Cr₄AlB₆ MAB phase by r2SCAN => elastic constant (C11) 561 GPa, elastic constant (C12) 105 GPa, elastic constant (C13) 85.8 GPa, elastic constant (C22) 523 GPa, elastic constant (C23) 93.7 GPa, elastic constant (C33) 433 GPa
BPSe4 (I-4), holes by HSE06 + SOC => highest power factor over relaxation time (with a coefficient of at least 100 microvolt per K, 300 K) 2.9 ×10¹⁰ W/(m K² s), highest power factor over relaxation time (with a coefficient of at least 100 microvolt per K, 600 K) 19 ×10¹⁰ W/(m K² s)
K₃GdF₆ (P2₁/c) by r2SCAN => other spins edge below the valence band top 0.84 eV, other spins edge above the conduction band bottom 0.13 eV
ScSbSe₂Te (Cm), isolated sheet, 2 layers by r2SCAN+rVV10 => cleavage energy 0.31 J/m²
CaCo₃SnGe (P6̄m2), on the lattice of CaRh3SnGe by r2SCAN (remark: doubtful) => net magnetic moment 0.68 μB per atom
WAlB (Cmcm) by r2SCAN => percent change of axes for 1 percent of volume (a) 0.33, percent change of axes for 1 percent of volume (b) 0.38, percent change of axes for 1 percent of volume (c) 0.29
CrPdAl2 (P4/mmm) by r2SCAN => nearest neighbours (Pd–Al) 2.63 Å, nearest neighbours (Cr–Al) 2.68 Å
C₁₄H₁₂O₂S₂ (P1̄) by r2SCAN+rVV10 => energy above hull 227 meV/atom, cohesive energy 5.00 eV/atom, density 1.57 g/cm³
4H-SiC, (Fᵢ–Si_C) defect complex by HSE06 => binding energy (positive if they attract) (Si_C(+1) + F_i(+1) + h⁺ → Si_C–F_i(+3)) 2.43 eV, binding energy (positive if they attract) (Si_C(0) + F_i(+1) → Si_C–F_i(+1)) 1.52 eV, binding energy (positive if they attract) (Si_C(0) + F_i(-1) → Si_C–F_i(-1)) 0.29 eV
Rb₃Ca₂H₄F₃ (Immm) by r2SCAN => r2SCAN gap without the coupling 4.27 eV
Hf₃VZn₈ (R3m) by r2SCAN => log moment slope with log volume 0.70, hydrostatic bulk modulus 122 GPa
CsMn(NO₂)₃ (R3) by r2SCAN+U => distance to the next valence band of its spin 0.00 eV
LiTlTcBr₆ (P3̄1c) by r2SCAN+rVV10 => band centre from the valence band top (filled shells, Br 4p) -2.17 eV
Co₃GaGe₂ (P6/mmm) by r2SCAN => formation energy -0.12 eV per atom
SrZr5N7 (Cmcm) by r2SCAN => absorption of a small sphere in water (400 to 700 nm) 3.1 μm²/μm³, absorption of a small sphere in water (700 to 1350 nm) 13 μm²/μm³
TiPdSi (P6̄2m), Ta_Ti defect, 1 in 9 by r2SCAN => lattice constant a 6.406 Å, lattice constant c 3.736 Å, mean distance from the doped site to its 11 nearest neighbours 2.823 Å, change in volume per atom 0.161 %
Ti₃Zn₂Ga (Cmmm) by MACE-MPA-0 (machine-learned potential) => bulk modulus 122 GPa
Ba₄U₃S₁₀ (I4/mmm) by r2SCAN+rVV10 => formation energy -2.07 eV per atom
fct FePt, isolated Zn solute atom by r2SCAN (remark: it replaces Fe) => heat of solution at saturation 0.15 eV, change of volume 1.0 Å³ per solute atom
B1 AlN, (100)-oriented surface by HSE06, as a correction to r2SCAN+rVV10 => surface ionisation energy by HSE06 5.21 eV, surface electron affinity by HSE06 at the most stable face -1.24 eV [experimental value: AlN (P63mc): surface ionisation energy 9.5 eV (air-exposed epitaxial film, unchanged after sputter and anneal, synchrotron ARUPS); AlN (wurtzite, P63mc): surface electron affinity 1.9 eV (298 K)]
Ba₃LaCd₄ (P4/mmm) by r2SCAN => states at the Fermi level 0.62 per eV per atom
MgCuAs (P4/nmm), V_As defect by HSE06 (remark: further charges may be stable) => transition level above valence band (+1/0) 0.22 eV, transition level below conduction band (+1/0) 0.01 eV
RbAlPH (P6₃mc), -1.5% biaxial strain in the (0001) plane by PET-OMAD-S (machine-learned potential) => energy relative to the unstrained cell 3.197 meV/atom, mean in-plane stress, positive in tension -1.589 GPa
Gd₃CdAlS₇ (P6₃) by r2SCAN (remark: without scattering by spins) => lattice thermal conductivity along a at 300 K by the Boltzmann equation in r2SCAN 1.25 W/(m K), lattice thermal conductivity along b at 300 K by the Boltzmann equation in r2SCAN 1.25 W/(m K), lattice thermal conductivity along c at 300 K by the Boltzmann equation in r2SCAN 1.85 W/(m K), mean lattice thermal conductivity with one isotope of each element at 300 K by the Boltzmann equation in r2SCAN 1.47 W/(m K), lattice thermal conductivity in its best direction at 300 K by the Boltzmann equation in r2SCAN 1.85 W/(m K)
MgTm (Pm3̄m), (110)-oriented surface, 5.4 Å film by MACE-MPA-0 (machine-learned potential) => surface energy 0.84 J/m²
ZnGa₂SnN₄ (Pmm2) by PET-OMat-S (machine-learned potential) => bulk modulus 141 GPa
AgAu₂Al (P6₃/mmc) by r2SCAN+SOC => density of states within about 0.2 eV of the Fermi level 0.327 states/eV per atom
SnSSe (P6₃mc), V_Se⁰ defect, 24-atom cell by r2SCAN+D3(BJ) => mean outward shift of the defect site's first shell of neighbours 0.007 Å, largest shift of a host atom 0.626 Å
BaTiF₆ (Fm3̄m) by LDA => calculated band gap 4.97 eV
CaMgS₂ (P4/mmm) by r2SCAN => mean electron effective mass 0.37 electron masses
ZrTe (P-6m2), -2.4% uniaxial strain along [11-20] by r2SCAN => calculated band gap 0.00 eV
CuAgP4 (P21/c), temperature: 600, bands: hse06, carriers: holes, doping: 19 by strained cells' stresses (r2SCAN) => longitudinal modulus, as AMSET was given it 145 GPa